DFT results

compound, symmetry, system, functional, remark, Seebeck coefficient α for a doping density of 1e+18/cm³ at 600 K [μV/K], Seebeck coefficient α for a doping density of 1e+19/cm³ at 600 K [μV/K], Seebeck coefficient α for a doping density of 1e+20/cm³ at 600 K [μV/K], Seebeck coefficient α for a doping density of 1e+21/cm³ at 600 K [μV/K]
K2ZnCr4O14·2H2O, P-1, holes, r²SCAN + spin-orbit coupling, "The holes are so heavy that they may hop rather than move in bands, which the calculation assumes", 813, 615, 416, 219